Calculated properties

Task: estimate the DFT-r2SCAN result for the (001) surface of La2Si3O9 in C2/m (ending in half a plane of O over 2 O and Si, from the bulk band edges).
Answer: VBM depth below vacuum 7.0 eV

Task: estimate the AM05+SOC result for AlMnMoW in #216.
Answer: net magnetization 0.5 Bohr magnetons per atom